Calculated properties

When MgS (space group P63mc) is calculated with PET-MAD-S 1.6 (machine-learned potential), the cell volume V is 181.7 Å³ and the number of atoms in the cell is 8.
We ran HSE06 hybrid DFT on C2Si5Sn (space group #38) and found that its unit cell volume is 251.6 Å³ and its number of formula units Z is 2.
When K2LiLaCl6 (space group Fm-3m) is calculated with DFT (PBE), the unit-cell volume is 1205 Å³ and the number of formula units Z is 4.
We ran r2SCAN meta-GGA on Z phase (CrNTa) and found that its unit-cell volume (Z = 2) is 66.15 Å³.
When Ge2SeTe (space group #166) is calculated with r²SCAN+rVV10, the unit-cell volume (hexagonal axes) is 288.1 Å³, the number of formula units Z is 3 and the volume per atom is 24.01 Å³.
When Mg3CdO4 (space group Cmmm) is calculated with r2SCAN meta-GGA, the unit-cell volume is 164.8 Å³, the number of atoms in the cell is 16 and the volume per atom is 10.30 Å³.
We ran PET-MAD-S 1.6 (machine-learned potential) on ordered Sn0.25Si0.75 (space group #156) and found that its unit cell volume is 188.6 Å³ and its number of atoms in the cell is 8.
When F6FeLiRb2 (space group #225) is calculated with r2SCAN meta-GGA, the unit-cell volume (40 atoms) is 550.4 Å³.